Computed values

Formula & Space group & Case & Theory & Result \\
\hline
BaMg2Si2 & I4/mmm, #139 & - & DFT-r2SCAN & plasma energy 2.0 eV; root mean square Fermi speed 0.49 ×10⁶ m/s; coupling weighted logarithmic mean phonon energy 19 meV; coupling weighted root mean square phonon energy 23 meV; lambda times mean square phonon energy 110 meV²; phonon energy below which half of lambda lies 18 meV \\
Lu2ZrO5 & Cmcm & Nb on Zr's site & DFT-HSE06 & transition level above valence band (+1/0) 3.96 eV; transition level below conduction band (+1/0) 1.83 eV; transition level above valence band (0/-1) 4.90 eV; transition level below conduction band (0/-1) 0.90 eV \\